At the r²SCAN+rVV10 shifted to the HSE06 gap level, Tl2Sr3Br8 in No. 12 shows a refractive index at 589 nm (perpendicular to the ab plane) of 1.82, a refractive index at 589 nm (along b) of 1.82 and a refractive index at 589 nm (along a) of 1.84.
According to r²SCAN+rVV10 shifted to the HSE06 gap, BiGaAl2S6 in No. 15 has a refractive index at 589 nm (nearly perpendicular to the bc plane) of 2.48, a refractive index at 589 nm (along b) of 2.58 and a refractive index at 589 nm (at 8° from c) of 2.67.
According to r²SCAN+rVV10 shifted to the HSE06 gap, C16H10AuN6NaS6 in No. 14 has a refractive index at 589 nm (at 25° from c) of 1.74, a refractive index at 589 nm (along b) of 2.22 and a refractive index at 589 nm (at 10° from a) of 3.74.
At the r²SCAN+rVV10 shifted to the HSE06 gap level, HfZr2Se6 in No. 164 shows a refractive index at 589 nm (across c) of 4.66 and a refractive index at 589 nm (along c) of 3.81.
According to r²SCAN+U shifted to the HSE06 gap, CrOF3 in No. 76 has a refractive index at 589 nm (across c) of 1.88 and a refractive index at 589 nm (along c) of 1.86.
According to r²SCAN shifted to the HSE06 gap, CaInGaF6 in No. 149 has a refractive index at 589 nm (across c) of 1.60 and a refractive index at 589 nm (along c) of 1.59.
At the r²SCAN+rVV10 shifted to the HSE06 gap level, MgCdSeS in No. 156 shows a refractive index at 589 nm (across c) of 2.28 and a refractive index at 589 nm (along c) of 2.31.
According to r²SCAN shifted to the HSE06 gap, SrPrCuSe2S in Cmcm has a refractive index at 589 nm (along a) of 2.82, a refractive index at 589 nm (along b) of 2.74 and a refractive index at 589 nm (along c) of 2.78.
At the r²SCAN shifted to the HSE06 gap level, CaSeO4 in No. 63 shows a refractive index at 589 nm (along a) of 1.71, a refractive index at 589 nm (along b) of 1.76 and a refractive index at 589 nm (along c) of 1.70.
At the r²SCAN shifted to the HSE06 gap level, O3-type NaCrS2 shows a refractive index at 589 nm (across c) of 2.86 and a refractive index at 589 nm (along c) of 2.52.
According to r²SCAN+rVV10 shifted to the HSE06 gap, Au(O2)Cl in No. 15 has a refractive index at 589 nm (along b) of 2.43, a refractive index at 589 nm (perpendicular to the bc plane) of 2.47 and a refractive index at 589 nm (along c) of 3.81.
According to r²SCAN+U shifted to the HSE06 gap, CuCrW2O8 in C2/c has a refractive index at 589 nm (along b) of 3.13, a refractive index at 589 nm (at 17° from c) of 3.47 and a refractive index at 589 nm (at 16° from a) of 3.95.
According to r²SCAN+rVV10 shifted to the HSE06 gap, Bi4Sb2S9 in No. 15 has a refractive index at 589 nm (nearly perpendicular to the bc plane) of 3.55, a refractive index at 589 nm (at 8° from c) of 3.75 and a refractive index at 589 nm (along b) of 4.01.
At the r²SCAN shifted to the HSE06 gap level, Li3BS3 in No. 62 shows a refractive index at 589 nm (along a) of 1.86, a refractive index at 589 nm (along b) of 2.09 and a refractive index at 589 nm (along c) of 2.05.
At the r²SCAN shifted to the HSE06 gap level, Rb2TlSbF6 in No. 146 shows a refractive index at 589 nm (across c) of 1.67 and a refractive index at 589 nm (along c) of 1.64.
According to r²SCAN shifted to the HSE06 gap, Li3Ta7O19 in No. 176 has a refractive index at 589 nm (across c) of 2.17 and a refractive index at 589 nm (along c) of 2.23.
At the r²SCAN+rVV10 shifted to the HSE06 gap level, C3H14F2N2O13S2U2 in No. 4 shows a refractive index at 589 nm (along b) of 1.64, a refractive index at 589 nm (along a) of 1.66 and a refractive index at 589 nm (perpendicular to the ab plane) of 1.72.
According to r²SCAN shifted to the HSE06 gap, SrLu2S4 in Pnma has a refractive index at 589 nm (along a) of 2.42, a refractive index at 589 nm (along b) of 2.49 and a refractive index at 589 nm (along c) of 2.47.
At the r²SCAN+rVV10 shifted to the HSE06 gap level, PrHBr2 in No. 160 shows a refractive index at 589 nm (across c) of 2.17 and a refractive index at 589 nm (along c) of 2.06.
According to r²SCAN+rVV10 shifted to the HSE06 gap, HgSnI2 in No. 160 has a refractive index at 589 nm (across c) of 3.00 and a refractive index at 589 nm (along c) of 3.14.
At the r²SCAN shifted to the HSE06 gap level, CsOsF8 in No. 129 shows a refractive index at 589 nm (across c) of 1.73 and a refractive index at 589 nm (along c) of 1.70.
According to r²SCAN shifted to the HSE06 gap, K2Pd3S4 in No. 70 has a refractive index at 589 nm (along a) of 2.87, a refractive index at 589 nm (along b) of 2.85 and a refractive index at 589 nm (along c) of 3.22.
According to r²SCAN+U+rVV10 shifted to the HSE06 gap, KTiSnCl6 in C2/c has a refractive index at 589 nm (along c) of 1.84, a refractive index at 589 nm (along a) of 1.97 and a refractive index at 589 nm (along b) of 2.05.
According to r²SCAN shifted to the HSE06 gap, AuIrS2 in No. 194 has a refractive index at 589 nm (across c) of 3.39 and a refractive index at 589 nm (along c) of 3.83.
At the r²SCAN shifted to the HSE06 gap + SOC level, K2TlBiCl6 in No. 146 shows a refractive index at 589 nm (across c) of 1.99 and a refractive index at 589 nm (along c) of 1.98.
According to r²SCAN shifted to the HSE06 gap, Na3Bi2ScS6 in No. 12 has a refractive index at 589 nm (perpendicular to the ab plane) of 2.69, a refractive index at 589 nm (along a) of 3.12 and a refractive index at 589 nm (along b) of 3.12.
At the r²SCAN shifted to the HSE06 gap level, RbHgGaF6 in No. 149 shows a refractive index at 589 nm (across c) of 1.47 and a refractive index at 589 nm (along c) of 1.44.
According to r²SCAN+rVV10 shifted to the HSE06 gap, RbPaSe2Cl in P21/m has a refractive index at 589 nm (at 18° from a) of 1.98, a refractive index at 589 nm (at 31° from c) of 2.10 and a refractive index at 589 nm (along b) of 2.25.
At the r²SCAN shifted to the HSE06 gap level, DyPaMoO6 in No. 102 shows a refractive index at 589 nm (across c) of 2.38 and a refractive index at 589 nm (along c) of 2.49.
According to r²SCAN+rVV10 shifted to the HSE06 gap, K4NiP2S8 in P-1 has a refractive index at 589 nm (at 46° from a) of 1.98, a refractive index at 589 nm (at 49° from c) of 2.00 and a refractive index at 589 nm (at 41° from c) of 2.17.
According to r²SCAN shifted to the HSE06 gap, La3Si6N11 in No. 100 has a refractive index at 589 nm (across c) of 2.27 and a refractive index at 589 nm (along c) of 2.21.
At the r²SCAN+U shifted to the HSE06 gap level, RbFeCl3·2H2O in No. 54 shows a refractive index at 589 nm (along a) of 1.71, a refractive index at 589 nm (along b) of 1.64 and a refractive index at 589 nm (along c) of 1.67.